Simulation summary

When NaIF4 (I4/mcm) is calculated with DFT-HSE06, the computed direct gap E$_g$^dir is 4.30 eV, the computed fundamental gap including spin–orbit effects is 4.17 eV and the computed min. direct gap (incl. SOC) is 4.17 eV. We ran DFT-r2SCAN on orthorhombic SrCu$_5$Zn$_7$ (No. 44) and found that its average Bader volume of Sr is 17.0 Å3, its average Bader volume of Cu is 14.1 Å3 and its average Bader volume of Zn is 14.8 Å3. When the F$_\text{O}$ defect in tetragonal Sm$_2$Ti$_2$O$_5$S$_2$ (No. 139) (site 8g at 0 0.5 0.1, in the growth that favours it most) is calculated with r2SCAN with HSE06 band edges (remark: further charges may be stable), the formation energy at the VBM for charge state +1 is -1.32 eV. We ran r2SCAN+SOC on tetragonal Ba$_2$CaSbBr$_2$Cl (No. 123) and found that its formation energy is -2.11 eV atom⁻¹. We ran DFT-PBEsol on a neutral Si vacancy (site 6 of 8) in Si8Ge3Sn5 (P1) (32-atom cell) and found that its computed energy separation between the highest filled and lowest empty states is 0.000 eV. When Cs₂Ac₂USe₆ (C2/m) is calculated with r2SCAN+rVV10, the distance to the convex hull is 52 meV/atom, the crystal binding energy relative to isolated atoms is 4.78 eV atom⁻¹, the density is 5.49 g/cm³ and the heat of formation with spin-orbit effects included is -1.922 eV atom⁻¹. When triclinic Nb$_2$Se$_9$ (No. 2) is calculated with r2SCAN+rVV10, the hydrostatic pressure coefficient of the energy gap is -128 meV/GPa, the computed band gap volume deformation potential is 2.30 eV, the computed volume deformation potential of the minimum direct band gap is 2.26 eV and the modulus of hydrostatic compression is 18.0 GPa. We ran r2SCAN+U on orthorhombic BaTb$_2$NiO$_5$ (No. 71) and found that its rms vibrational amplitude of Ba in the a direction at 298 K is 0.111 angstrom, its b-axis RMS displacement of Ba at 298 K is 0.082 angstrom, its r.m.s. amplitude of thermal vibration of Ba along the c-axis at T = 298 K is 0.085 angstrom, its rms vibrational amplitude of Tb in the a direction at 298 K is 0.065 angstrom, its b-axis RMS displacement of Tb at 298 K is 0.061 angstrom and its r.m.s. amplitude of thermal vibration of Tb along the c-axis at T = 298 K is 0.057 angstrom. We ran r2SCAN+U on Na₂FeU₂(C₂O₄)₆·4H₂O (P1̄, No. 2) and found that its elastic constant C$_{11}$ is 108 GPa, its elastic constant C$_{12}$ is 16.1 GPa, its elastic constant C$_{13}$ is 21.2 GPa, its elastic constant C$_{22}$ is 89.9 GPa, its elastic constant C$_{23}$ is 26.2 GPa and its elastic constant C$_{33}$ is 68.8 GPa. When a (100)-oriented monoclinic Pd$_8$Au$_2$Te surface (No. 12) (13.7 Å film) is calculated with DFT-r2SCAN, the surface energy is 1.59 J m-2. When orthorhombic Sr$_3$Pd$_2$Cu (No. 62) is calculated with DFT-r2SCAN, the bulk modulus B is 37 GPa. We ran DFT-r2SCAN on tetragonal Y$_2$MnAuC (No. 123) and found that its real part of the dielectric constant at a wavelength of 633 nm is 4.2 and its optical dielectric constant (imaginary part, 633 nm) is 13. When the H$_\text{i}$ defect in triclinic RbZn$_2$(HPO$_4$)(PO$_4$) (No. 2) (in the growth that favours it most) is calculated with r2SCAN with HSE06 band edges, the formation energy at the VBM for charge state +1 is -1.76 eV. When monoclinic BaAg$_2$TiF$_8$ (No. 10) (at 4 GPa) is calculated with DFT-PBEsol, the lowest ω$_{opt}$(Γ) (< 0 if imaginary) is 45.81 1/cm, the mean electronic dielectric constant ε$_∞$ is 3.237 and the polarization-averaged long-wavelength refractive index is 1.799. When rhombohedral K$_2$ZnGeBr$_6$ (No. 146) is calculated with DFT-HSE06, the computed direct gap E$_g$^dir is 3.59 eV and the computed fundamental gap including spin–orbit effects is 3.51 eV. We ran DFT-PBEsol on tetragonal FePd$_2$Cu (No. 123) (-0.75% uniaxial strain along [001]) and found that its lowest ω$_{opt}$(Γ) (< 0 if imaginary) is 111.9 1/cm.